Calculated properties

| crystal | symmetry | system | functional | remark | result |
|---|---|---|---|---|---|
| L12 Pt3Fe | - | neutral Fe monovacancy, Fe-rich | r²SCAN | - | ΔE_f without atomic relaxation 1.71 eV; ΔM_tot 5 Bohr magnetons |
| Ba3Si6O9N4 | No. 143 | neutral N monovacancy, 3d site (0.43, 0.29, 0.63), under N-rich conditions | r²SCAN | - | ΔE_f without atomic relaxation 6.49 eV; ΔM_tot 1 Bohr magnetons |
| Mo3BaO10 | No. 14 | neutral O monovacancy, Wyckoff position 4e at (0.11, 0.15, 0.66), O-rich limit | r²SCAN | - | ΔE_f without atomic relaxation 4.62 eV; ΔM_tot 0.0 Bohr magnetons |
| TiRh3 | Pm-3m | neutral Ti vacancy, Ti-rich | r²SCAN | - | ΔE_f without atomic relaxation 4.86 eV; ΔM_tot 0.0 Bohr magnetons |
| BiBa4SbO8 | No. 65 | neutral O monovacancy, oxygen-rich growth conditions, 8o position at (0.26, 0, 0.27) | r²SCAN | Another defect let the crystal relax to a form that is 3 meV per atom lower, so the crystal is unstable at 0 K | ΔE_f without atomic relaxation 4.35 eV; ΔM_tot 0.0 Bohr magnetons |
| In2Si2O7 | No. 12 | neutral O monovacancy, Wyckoff position 8j (0.23, 0.16, 0.22), O-rich limit | r²SCAN | - | ΔE_f without atomic relaxation 5.84 eV; ΔM_tot 0.0 Bohr magnetons |
| tetragonal perovskite TiPbO3 | - | neutral O monovacancy, 2c position, (x, y, z) = (0.5, 0, 0.35), oxygen-rich environment | r²SCAN | - | ΔE_f without atomic relaxation 5.56 eV; ΔM_tot 0.0 Bohr magnetons |
| CaLiP3O9 | No. 2 | neutral O monovacancy, Wyckoff position 2i (0.48, 0.24, 0.58), O-rich limit | r²SCAN | - | ΔE_f without atomic relaxation 5.50 eV; ΔM_tot 0.0 Bohr magnetons |
| MnBa2Te3 | No. 62 | neutral Te monovacancy, 4c position, (x, y, z) = (0.19, 0.25, 0.78), tellurium-rich environment | r²SCAN+rVV10 | - | ΔE_f without atomic relaxation 4.14 eV; ΔM_tot 0.0 Bohr magnetons |
| In2Au9Ag | No. 123 | neutral Au monovacancy, Wyckoff position 2e at (0, 0.5, 0.5), Au-rich limit | r²SCAN | - | ΔE_f without atomic relaxation 0.17 eV; ΔM_tot 0.0 Bohr magnetons |
| ZnY3N | No. 62 | neutral N monovacancy, N-rich | r²SCAN | - | ΔE_f without atomic relaxation 4.74 eV |
| CuPd4Sr2Sb3 | No. 115 | neutral Pd monovacancy, 2g site at (0, 0.5, 0.62), under Pd-rich conditions | r²SCAN | - | ΔE_f without atomic relaxation 1.49 eV; ΔM_tot 0.0 Bohr magnetons |
| CaCu3Co4O12 | Im-3 | neutral Ca vacancy, Ca-rich | r²SCAN+U | - | ΔE_f without atomic relaxation 9.60 eV; ΔM_tot 0.5 Bohr magnetons |
| Zr8C5N3 | No. 166 | neutral N monovacancy, N-rich | r²SCAN | - | ΔE_f without atomic relaxation 3.98 eV; ΔM_tot 0.0 Bohr magnetons |
| BiInSe | Pnma | neutral In vacancy, In-rich | r²SCAN+rVV10 | ends as Bi on In's site beside a vacancy of Bi | ΔE_f without atomic relaxation 3.33 eV; ΔM_tot 1 Bohr magnetons |
| RuN2 | No. 58 | neutral Ru monovacancy, Ru-rich | r²SCAN | - | ΔE_f without atomic relaxation 3.50 eV; ΔM_tot 0.0 Bohr magnetons |